Calculated properties

| crystal | space group | theory | result |
|---|---|---|---|
| tetragonal lanthanum niobate | P-4m2 | SevenNet-l3i5 (machine-learned potential) | cell volume V (6 atoms) 77.41 Å³ |
| tetragonal KPt2Si2 | I4/mmm | r2SCAN meta-GGA | cell volume V 190.8 Å³; number of formula units Z 2 |
| ZrSn3S7Se | Pm | HSE06+D3 | cell volume V (12 atoms) 286.2 Å³; volume per atom 23.85 Å³ |
| orthorhombic Sc4O3N2 | Cmcm | r2SCAN meta-GGA | cell volume V (Z = 4) 405.7 Å³ |
| rhombohedral Li2HfTiRhIrGeSi | R3m | r2SCANh | cell volume V (hexagonal axes, 24 atoms) 335.0 Å³ |
| orthorhombic Bi2TaO5F | Pca21 | r2SCAN meta-GGA | cell volume V 489.2 Å³; number of formula units Z 4; volume per atom 13.59 Å³ |
| Na2AgF4 | Cmmm | DFT (PBEsol) | cell volume V (Z = 2) 215.1 Å³ |
| TiNi6Cd | P4/mmm | PET-OMat-S (machine-learned potential) | cell volume V (Z = 1) 98.36 Å³; volume per atom 12.30 Å³ |
| cubic NiCu | Pm-3m | HISS | cell volume V (Z = 1) 23.10 Å³ |
| monoclinic ZnPd2SiO5 | P2/c | r2SCAN meta-GGA | cell volume V (72 atoms) 919.4 Å³; volume per atom 12.77 Å³ |
| hexagonal Mg5B2 | P-6m2 | r2SCAN meta-GGA | cell volume V 117.2 Å³; number of formula units Z 1 |
| A15 Mo3Al | - | DFT (PBE) | cell volume V (8 atoms) 122.6 Å³ |
| cubic Nb3Ga2C | P4132 | DFT (PBEsol) | cell volume V (Z = 4) 344.7 Å³ |
| hexagonal Na3Sr3AsSb2 | P-62m | MS1 | cell volume V 278.2 Å³; number of atoms in the cell 9 |
| cubic palladium monotelluride | Fm-3m | optB88-vdW | cell volume V (Z = 4) 182.2 Å³; volume per atom 22.77 Å³ |
| tetragonal bromine | I4/mmm | r2SCAN+rVV10 | cell volume V 55.97 Å³; number of atoms in the cell 2 |
| Td-tungsten ditelluride | - | PBE+D3(BJ) | cell volume V 296.6 Å³; number of atoms in the cell 12 |
| orthorhombic BaNi2O3 | Cmmm | DFT (PBEsol) | cell volume V (Z = 2) 170.5 Å³ |
| tetragonal CdAg2ZrS4 | I-4 | HSE06 hybrid DFT | cell volume V 399.6 Å³; number of formula units Z 2; volume per atom 24.97 Å³ |
| tetragonal Cu2CdSnTe4 | I-42m | DFT (PBE) | cell volume V 499.1 Å³; number of formula units Z 2 |
| monoclinic Ge2SeS | P21/m | r2SCAN+D4 | cell volume V (8 atoms) 180.7 Å³ |
| defect chalcopyrite mercury thiogallate | - | BEEF-vdW | cell volume V (Z = 2) 337.5 Å³; volume per atom 24.11 Å³ |
| Li2YBiTe4 | P2/m | DFT (PBEsol) | cell volume V (Z = 1) 224.6 Å³; volume per atom 28.07 Å³ |
| orthorhombic Cu2GaAlO4 | Pnnm | MACE-MPA-0+D3(BJ) (machine-learned potential) | cell volume V 169.9 Å³; number of atoms in the cell 16 |
| monoclinic RbHgBr3 | C2/m | DFT (PBEsol) | cell volume V (20 atoms) 721.4 Å³ |
| trigonal Sn3NbS5Se3 | P3m1 | r2SCAN+D3(BJ) | cell volume V 273.9 Å³; number of formula units Z 1; volume per atom 22.82 Å³ |
| Mn2HfO6 | Pbcn | r2SCAN+U | cell volume V 352.1 Å³; number of atoms in the cell 36 |
| hexagonal Cs3NaCuSiAs3 | P-6 | r2SCAN+rVV10 | cell volume V (Z = 1) 277.8 Å³; volume per atom 30.87 Å³ |
| tetragonal Hg2SnGeP4 | I-4 | DFT (PBEsol) | cell volume V 377.5 Å³; number of formula units Z 2 |
| hexagonal CoNiAs | P-62m | PET-OMat-S (machine-learned potential) | cell volume V (9 atoms) 109.6 Å³ |
| trigonal SrMgAu2Ga2 | P-3m1 | PET-OMAD-S (machine-learned potential) | cell volume V (Z = 1) 125.2 Å³; volume per atom 20.87 Å³ |
| orthorhombic BaCaMo4O8 | Amm2 | r2SCAN+SOC | cell volume V 332.7 Å³; number of formula units Z 2; volume per atom 11.88 Å³ |